Simulation summary

Q: What does r2SCAN+rVV10 give for ZnSrSb2 (Pnma, orthorhombic)?
A: The wavelength of the reflectance dip is 540 nm and the reflectance at the dip is 35 %.

Q: What does DFT-r2SCAN give for ZnAu2Y2 (P4/mbm, tetragonal)?
A: The wavelength of the reflectance dip is 440 nm and the reflectance at the dip is 41 %.

Q: What does DFT-r2SCAN give for Mg2AgAu4Al (R-3m)?
A: The wavelength of the reflectance dip is 700 nm and the reflectance at the dip is 74 %.

Task: estimate the DFT-r2SCAN result for AlPtNiHf (F-43m, cubic).
Answer: wavelength of the reflectance dip 660 nm and reflectance at the dip 31 %

Task: estimate the r2SCAN+rVV10 result for MgBaSb2 (I4/mmm, tetragonal).
Answer: wavelength of the reflectance dip 630 nm and reflectance at the dip 18 %

Task: estimate the DFT-r2SCAN result for Mo6V5Hf (Immm, orthorhombic).
Answer: wavelength of the reflectance dip 440 nm and reflectance at the dip 55 %

Q: What does DFT-r2SCAN give for AgDyGe (P-62m, hexagonal)?
A: The wavelength of the reflectance dip is 570 nm and the reflectance at the dip is 46 %.

Task: estimate the r2SCAN+rVV10 result for inverse perovskite PbBa3O.
Answer: wavelength of the reflectance dip 430 nm and reflectance at the dip 33 %